Q: What does r2SCAN+rVV10 give for KLiBeF4 (C2/c)?
A: The magnetic moment is 0.0 μB/atom.

Task: estimate the r2SCAN+rVV10 result for NiSe2 (P-3m1, trigonal).
Answer: magnetic moment 0.0 μB/atom

Q: What does r2SCAN+U give for Ag2CoCrO4 (P-3m1)?
A: The magnetic moment is 0.0 μB/atom.

Q: What does r²SCAN give for UY2O6 (P-3m1, trigonal)?
A: The magnetic moment is 0.0 μB/atom.

Task: estimate the r²SCAN result for delta-TiH2 (Fm-3m) (remark: the magnetic order is undecided).
Answer: magnetic moment 0.1 μB/atom

Q: What does r2SCAN+rVV10 give for Zn3F7 (I-4m2)?
A: The magnetic moment is 0.1 μB/atom.

Q: What does r2SCAN+rVV10 give for ScHg2TlF6 (Pmmm, orthorhombic)?
A: The magnetic moment is 0.0 μB/atom.

Task: estimate the HSE result for Li5SbO5 (C2/m, monoclinic).
Answer: magnetic moment 0.0 μB/atom

Q: What does r2SCANh give for TiThRa2O6 (Fm-3m, cubic)?
A: The magnetic moment is 0.0 μB/atom.

Task: estimate the HSE result for Ti2Lu2O5Se2 (I4/mmm, tetragonal).
Answer: magnetic moment 0.0 μB/atom

Q: What does r²SCAN give for Tl7Se (P4/mmm)?
A: The magnetic moment is 0.0 μB/atom.

Task: estimate the r2SCAN+rVV10 result for As2Cl3F3 (Pmn2_1, orthorhombic).
Answer: magnetic moment 0.0 μB/atom

Task: estimate the r²SCAN result for NbTa2N3 (P-6m2, hexagonal).
Answer: magnetic moment 0.0 μB/atom

Q: What does HSE give for YCuTe2 (P63mc)?
A: The magnetic moment is 0.0 μB/atom.

Q: What does r2SCAN+rVV10 give for FeTeI (Pmn21)?
A: The magnetic moment is 0.0 μB/atom.

Task: estimate the GGA-PBE result for ScTiFe4 (P-3m1).
Answer: magnetic moment 0.9 μB/atom

Q: What does r²SCAN give for Ti3Mn4Li9O16 (P-1, triclinic) (remark: the magnetic order is undecided)?
A: The magnetic moment is 0.2 μB/atom.

Task: estimate the r²SCAN result for EuNaPO4 (I-4, tetragonal).
Answer: magnetic moment 1.0 μB/atom

Q: What does r2SCAN+rVV10 give for LaOBr2 (C2/m)?
A: The magnetic moment is 0.0 μB/atom.

Q: What does GGA-PBEsol give for Rh4Ge4As2S7 (Cmc2_1, orthorhombic)?
A: The magnetic moment is 0.0 μB/atom.

Task: estimate the r2SCAN+U result for Ta2MnO5F2 (I-4m2, tetragonal).
Answer: magnetic moment 0.0 μB/atom

Q: What does HSE give for InPS4 (I-4, tetragonal)?
A: The magnetic moment is 0.0 μB/atom.

Q: What does r2SCAN+rVV10 give for CuNaS (Cmcm, orthorhombic)?
A: The magnetic moment is 0.0 μB/atom.

Task: estimate the r2SCAN+rVV10 result for TcTlO4Cl2 (I-4, tetragonal).
Answer: magnetic moment 0.0 μB/atom

Q: What does GGA-PBEsol give for SrRhP (P-6m2)?
A: The magnetic moment is 0.0 μB/atom.

Task: estimate the GGA-PBE result for Mn2LaSi2 (I4/mmm, tetragonal).
Answer: magnetic moment 0.0 μB/atom
In experiments on it, the saturation moment per atom is 0.616 μB (ThCr2Si2 type, powder, 4.2 K, at 20 kOe, Faraday method).

Task: estimate the r²SCAN result for CuPt2Fe (I4/mmm, tetragonal).
Answer: magnetic moment 1.0 μB/atom

Task: estimate the HSE result for SrLi2GeO4 (Pmn2_1, orthorhombic).
Answer: magnetic moment 0.0 μB/atom

Q: What does r²SCAN give for orthorhombic CrVO4 (Cmcm)?
A: The magnetic moment is 0.0 μB/atom.

Task: estimate the HSE result for TaO2F (P4/mmm, tetragonal).
Answer: magnetic moment 0.0 μB/atom

Q: What does r2SCAN+rVV10 give for IrBr3 (R-3, rhombohedral)?
A: The magnetic moment is 0.0 μB/atom.

Q: What does r²SCAN give for Sn2NaAs3 (P-3m1, trigonal)?
A: The magnetic moment is 0.0 μB/atom.